Calculated properties

PdAuZn (I4mm, tetragonal)
functional: SOGGA11
conventional cell volume (Z = 2): 94.25 Å³
volume per atom: 15.71 Å³